First-principles data

| compound | symmetry | system | theory | coefficient of the T-linear term in the electronic heat capacity [mJ/(mol K²)] |
|---|---|---|---|---|
| NiTa | Pmma | - | PBEsol+DMFT | 6.676 |
| Pd2PtNi3 | R-3m | on the lattice of Co2PtNi3 | PBEsol+DMFT | 43.050 |
| Ru4IrCoSi2 | P-4m2 | on the lattice of Fe4IrCoSi2 | PBEsol+DMFT | 72.136 |
| PbFeHf₂ | Cmcm | - | PBEsol+DMFT | 17.020 |
| Pt₁₄MoV | Imm2 | - | PBEsol+DMFT | 63.92 |
| PdTeSe4 | C2/m | - | PBEsol+DMFT | 3.780 |
| PdNi4 | - | (100) film, about 7 Å thick ({211} on the underlying cubic axes) | PBEsol+DMFT | 162.45 |
| MoCrP₂ | P-6m2 | P-6m2-ordered, unlike-pair fraction 6% | PBEsol+DMFT | 7.320 |
| Ti2WCN2 | I4mm | at 8 GPa | PBEsol+DMFT | 5.958 |
| NiCoTi₂Si₂ | R3m | biaxial ε∥ = +3%, (0001) plane | PBEsol+DMFT | 12.102 |
| Sn₂MoS₂Se₄ | P3m1 | - | PBEsol+DMFT | 4.707 |
| TiCo5Ni4 | P4/mmm | - | PBEsol+DMFT | 266.7 |